First-principles data

## MgCu2Si (Cmcm)
r2SCAN results
permittivity at 633 nm (ε1): -4.0
permittivity at 633 nm (ε2): 20

## CaB5O8(OH)·H2O (P21/c), Cl on O's site, site 4e at 0.47 0.59 0.74, in the growth that favours it most
r2SCAN+rVV10 with HSE06 band edges results
formation energy with Fermi level at valence band top (charge +1): -1.20 eV
formation energy with Fermi level at valence band top (charge -1): 7.89 eV